LaGa2Br5 (C2/c) by r2SCAN+rVV10 → Bader volume averaged over La sites 21.9 Å3, Bader volume averaged over Ga sites 23.9 Å3, Bader volume averaged over Br sites 39.9 Å3
Pt₂TiGa intermetallic (Pmmn) by DFT-r2SCAN → Bader volume averaged over Pt sites 19.5 Å3, Bader volume averaged over Ti sites 9.1 Å3, Bader volume averaged over Ga sites 12.0 Å3
YSc₄Mg₂ intermetallic (Cmmm) by DFT-r2SCAN → Bader volume averaged over Y sites 28.2 Å3, Bader volume averaged over Sc sites 23.1 Å3, Bader volume averaged over Mg sites 27.3 Å3
C₂₀H₁₃Br₂P (P-1) by r2SCAN+rVV10 → Bader volume averaged over C sites 11.3 Å3, Bader volume averaged over H sites 6.7 Å3, Bader volume averaged over P sites 18.8 Å3, Bader volume averaged over Br sites 35.3 Å3
La₅Cu₂Sn intermetallic (I4/mcm) by DFT-r2SCAN → Bader volume averaged over La sites 28.2 Å3, Bader volume averaged over Cu sites 26.9 Å3, Bader volume averaged over Sn sites 41.9 Å3
Rb₂(NH₃)₂C₂ (C2/m) by DFT-r2SCAN → Bader volume averaged over Rb sites 27.0 Å3, Bader volume averaged over C sites 19.5 Å3, Bader volume averaged over N sites 18.9 Å3, Bader volume averaged over H sites 3.2 Å3
Zn8As5P (F-43m) by DFT-r2SCAN → Bader volume averaged over Zn sites 15.8 Å3, Bader volume averaged over As sites 25.8 Å3, Bader volume averaged over P sites 27.9 Å3
Ca2Ni4SnSb3 (P-4m2) by DFT-r2SCAN → Bader volume averaged over Ca sites 14.2 Å3, Bader volume averaged over Ni sites 16.4 Å3, Bader volume averaged over Sn sites 22.9 Å3, Bader volume averaged over Sb sites 26.3 Å3
Sc₂Mn₂Fe₁₅ intermetallic (R-3m) by DFT-r2SCAN → Bader volume averaged over Sc sites 11.4 Å3, Bader volume averaged over Mn sites 12.9 Å3, Bader volume averaged over Fe sites 13.8 Å3
Ba2B5O9Cl (Pnn2) by DFT-r2SCAN → Bader volume averaged over Ba sites 24.2 Å3, Bader volume averaged over B sites 1.4 Å3, Bader volume averaged over O sites 14.6 Å3, Bader volume averaged over Cl sites 33.2 Å3
Y₂Cu₃Al₅ intermetallic (Ibam) by DFT-r2SCAN → Bader volume averaged over Y sites 16.2 Å3, Bader volume averaged over Cu sites 24.5 Å3, Bader volume averaged over Al sites 13.9 Å3
Sc₂TiCo₂ intermetallic (C2/c) by DFT-r2SCAN → Bader volume averaged over Sc sites 11.9 Å3, Bader volume averaged over Ti sites 14.2 Å3, Bader volume averaged over Co sites 22.2 Å3
thallium lead vanadium fluoride Tl₂PbV₃F₁₂ (C2/m) by r2SCAN+U → Bader volume averaged over Tl sites 32.3 Å3, Bader volume averaged over Pb sites 20.7 Å3, Bader volume averaged over V sites 8.4 Å3, Bader volume averaged over F sites 14.3 Å3
barium chromium plutonium oxide Ba₃CrPu₂O₉ (P3m1) by r2SCAN+U → Bader volume averaged over Ba sites 23.0 Å3, Bader volume averaged over Cr sites 7.9 Å3, Bader volume averaged over Pu sites 14.6 Å3, Bader volume averaged over O sites 13.5 Å3
C₁₂H₁₇PS (P1) by r2SCAN+rVV10 → Bader volume averaged over C sites 10.4 Å3, Bader volume averaged over H sites 6.9 Å3, Bader volume averaged over P sites 7.8 Å3, Bader volume averaged over S sites 35.9 Å3
Ca₂Cu₂Al intermetallic (Immm) by DFT-r2SCAN → Bader volume averaged over Ca sites 15.1 Å3, Bader volume averaged over Cu sites 25.6 Å3, Bader volume averaged over Al sites 23.9 Å3
Cs2LiCeCl6 (Fm-3m) by r2SCAN+U → Bader volume averaged over Cs sites 38.9 Å3, Bader volume averaged over Li sites 3.8 Å3, Bader volume averaged over Ce sites 19.5 Å3, Bader volume averaged over Cl sites 34.0 Å3
dihafnium sulfide (Hf₂S) (P6₃/mmc) by DFT-r2SCAN → Bader volume averaged over Hf sites 19.0 Å3, Bader volume averaged over S sites 20.1 Å3
ordered SrPt₂Ga₀.₅Al₁.₅ (P-4m2) by DFT-r2SCAN → Bader volume averaged over Sr sites 17.6 Å3, Bader volume averaged over Pt sites 30.9 Å3, Bader volume averaged over Ga sites 15.3 Å3, Bader volume averaged over Al sites 7.7 Å3
HgAlIO₆ (P-31c) by DFT-r2SCAN → Bader volume averaged over Hg sites 17.9 Å3, Bader volume averaged over Al sites 3.2 Å3, Bader volume averaged over I sites 8.5 Å3, Bader volume averaged over O sites 13.3 Å3
Sr4Si2O7F2 (P21/c) by DFT-r2SCAN → Bader volume averaged over Sr sites 17.2 Å3, Bader volume averaged over Si sites 2.9 Å3, Bader volume averaged over O sites 18.4 Å3, Bader volume averaged over F sites 15.3 Å3
C₁₆H₂₄N₂NiO₁₀S₂ (P-1) by r2SCAN+rVV10 → Bader volume averaged over N sites 9.4 Å3, Bader volume averaged over H sites 4.4 Å3, Bader volume averaged over Ni sites 8.9 Å3, Bader volume averaged over C sites 9.3 Å3, Bader volume averaged over O sites 15.8 Å3, Bader volume averaged over S sites 23.9 Å3
TlCu₂Br₂Cl (Cmcm) by r2SCAN+rVV10 → Bader volume averaged over Tl sites 31.6 Å3, Bader volume averaged over Cu sites 13.9 Å3, Bader volume averaged over Br sites 33.0 Å3, Bader volume averaged over Cl sites 24.0 Å3
rubidium copper scandium bromide Rb₂CuScBr₆ (Fm-3m) by r2SCAN+rVV10 → Bader volume averaged over Rb sites 28.7 Å3, Bader volume averaged over Cu sites 12.7 Å3, Bader volume averaged over Sc sites 10.3 Å3, Bader volume averaged over Br sites 35.4 Å3
Nb₁₂RuSn₃ intermetallic (Pmmm) by DFT-r2SCAN → Bader volume averaged over Nb sites 16.9 Å3, Bader volume averaged over Ru sites 21.4 Å3, Bader volume averaged over Sn sites 22.3 Å3
Zr₆ZnGa₂ intermetallic (P-62m) by DFT-r2SCAN → Bader volume averaged over Zr sites 18.7 Å3, Bader volume averaged over Zn sites 22.5 Å3, Bader volume averaged over Ga sites 25.0 Å3
AgAuTe₂S₂ (P2/c) by r2SCAN+rVV10 → Bader volume averaged over Ag sites 21.0 Å3, Bader volume averaged over Au sites 21.8 Å3, Bader volume averaged over Te sites 28.2 Å3, Bader volume averaged over S sites 23.4 Å3
MgCu2Zn2 (R-3m) by DFT-r2SCAN → Bader volume averaged over Mg sites 5.4 Å3, Bader volume averaged over Cu sites 15.9 Å3, Bader volume averaged over Zn sites 15.5 Å3
BaRhIn (P213) by DFT-r2SCAN → Bader volume averaged over Ba sites 30.0 Å3, Bader volume averaged over Rh sites 30.2 Å3, Bader volume averaged over In sites 29.6 Å3
calcium scandium ruthenium oxide CaScRuO₆ (P-31c) by DFT-r2SCAN → Bader volume averaged over Ca sites 12.2 Å3, Bader volume averaged over Sc sites 8.3 Å3, Bader volume averaged over Ru sites 8.8 Å3, Bader volume averaged over O sites 14.5 Å3
LaPt₂Zn₉ intermetallic (I4₁/amd) by DFT-r2SCAN → Bader volume averaged over La sites 22.5 Å3, Bader volume averaged over Pt sites 21.7 Å3, Bader volume averaged over Zn sites 14.1 Å3
vanadium cobalt phosphide V₂Co₁₂P₇ (P-6) by DFT-r2SCAN → Bader volume averaged over V sites 10.3 Å3, Bader volume averaged over Co sites 9.9 Å3, Bader volume averaged over P sites 13.2 Å3